* W₄Nb₂C₃Si₃ (space group P3m1, No. 156): PBEsol lowest optical-branch frequency at the BZ center (negative for an imaginary mode) 59.53 cm-1, basal-plane ρ_e-ph at 300 K 68.27 μΩ cm, ρ_ph(300 K) along c 491.8 μΩ cm, electron-phonon coupling constant λ 0.531, conduction-electron mean free path at 300 K 2.474 nm
* Sc₂PdAg (space group P4/mmm, No. 123): r²SCAN L* 68, CIELAB a* 11, yellowness (b*) 16, CIELAB chroma C* 20
* Ni(NO3)3 (space group Ima2): r2SCAN+U V_zz(Ni) -0.38 ×10²¹ V/m², electric field gradient asymmetry η at the nickel nucleus 0.66, Ni NQCC (absolute value) 1.49 MHz, highest ν_NQR(Ni) 0.799 MHz
* Sr₃PdAs₄ (space group Immm, No. 71): LDA (remark: doubtful: it includes the strain energy of another functional's geometry) formation energy per atom -0.9 eV per atom
* Cs₃TlSe₃ (space group C2/m, No. 12): r2SCAN+rVV10 effective electron mass at 21° to the ab-plane normal 0.30 mₑ, electron m* (∥ b) 0.33 mₑ, effective mass of electrons at an angle of 15° to [10−1] 0.76 mₑ
* K₂Zn₂Mo₃O₁₂ (space group P2₁/c, No. 14): r2SCAN + SOC valence-band spin splitting 0.00 meV, linear-in-k valence-band spin-splitting parameter 0.00 eV Å, CB spin splitting 0.00 meV, coefficient α of the linear-in-k spin splitting in the conduction band 0.00 eV Å
* α-dicobalt diphosphate (space group P2₁/c, No. 14): r2SCAN+U constant-volume specific heat (Cv, 298 K) 0.618 J/g·K
* ScAgZn (space group P63/mmc): r²SCAN average volume per atom 18 Å3/atom
* ZrSe₃(001) with a Ta(110) overlayer: r2SCAN+rVV10 with HSE06 band edges (remark: this method failed a lab check: a barrier's change between two metals on one substrate) Schottky barrier Φ_n 0.04 eV, Schottky barrier Φ_p 0.91 eV
* FrMgSbTe₃ (space group P2₁/m, No. 11), recoil-free γ-ray resonance absorption by antimony-121: r2SCAN+rVV10 Sb IS vs. InSb -6.81 mm/s, signed quadrupole coupling constant (QCC) of Sb 3.17 mm/s, V_zz(Sb) -7.22 ×10²¹ V/m², electric field gradient asymmetry η at the antimony nucleus 0.12
* Na₄PuO₅ (space group I4/m, No. 87): r2SCAN+U formation energy per atom -2.3 eV per atom
* AgZnGa (space group I4mm, No. 107): r²SCAN theoretical band-gap energy 0.0 eV
* TaS₂(0001)/SrCaGe(100) interface: r2SCAN+rVV10 (remark: this method failed a lab check: work of separation) work of separation 1.86 J/m2
* BaAuSbSe₃(010) slab (space group P2₁/m, No. 11), 4.1 Å thick: r²SCAN conduction band minimum below the vacuum level 4.3 eV
* LaRh₂Si₂N (space group I4/mmm, No. 139), (100) biaxial strain, ε = +1.5%: HSE06 lowest optical-branch frequency at the BZ center (negative for an imaginary mode) 103.6 cm-1
* La2Ir (space group P42/mnm): r²SCAN shortest La–Ir distance 2.86 Å
* Ba4Ga (space group I4/m), (001) surface, 12.5 Å film: WC work function φ 2.4 eV
* Y4GeO8 (space group Pnma), Ge on Y's site, site 8d at 0.1 0.01 0.53, in the growth that favours it most: r2SCAN with HSE06 band edges midgap formation energy 1.27 eV
* V₆NiPt (space group Pm-3, No. 200): HSE06 lowest optical-branch frequency at the BZ center (negative for an imaginary mode) 104.6 cm-1
* BaAg₂(011)/Al(111) interface: r2SCAN+rVV10 work of separation 1.35 J/m2, shortest interatomic distance across the interface 2.60 Å, work function of BaAg₂ minus that of Al -1.75 eV
* KLa2TaO6 (space group C2/m): HSE06 theoretical band-gap energy 5.3 eV
* RbMnP (space group P4/nmm): r2SCAN+rVV10 bulk modulus K 29 GPa
* Cr23C6-type Fe23B6 (space group Fm-3m): PBEsol+DMFT at 600 K with a fixed double counting spectral weight on magnetic ions normalised to the total at the poorer edge of the DMFT energy gap, assigned 0 if there is no gap or a broad band sets it 0.00 %, mean persistent Fe moment (DMFT) 1.28 μ_B
* ordered InSb₀.₅P₀.₅ (space group I-42d, No. 122): r2SCAN+rVV10 and r2SCAN maximum squared thickness-shear coupling factor 0.1 %, maximum e_31,f 0.09 C/m², largest piezoelectric energy harvesting (PEH) figure of merit 0.1 GPa